r²SCAN+rVV10 run on KLaSiTe4 (P21) finished: magnitude of e²qQ/h at the La site = 27.9 MHz, position of the highest-frequency peak in the lanthanum NQR spectrum = 5.93 MHz, EFG tensor eigenvalue Vzz for Si = -0.52 ×10²¹ V/m², silicon electric field gradient (EFG) asymmetry parameter = 0.77
r²SCAN+rVV10 run on Ag3SbTe4 (Pmn2_1) finished: F_vib(50 K) = 15 meV atom⁻¹, F_vib(100 K) = 5 meV atom⁻¹, F_vib(200 K) = -29 meV atom⁻¹, F_vib(298 K) = -76 meV atom⁻¹, F_vib(600 K) = -262 meV atom⁻¹, F_vib(1000 K) = -569 meV atom⁻¹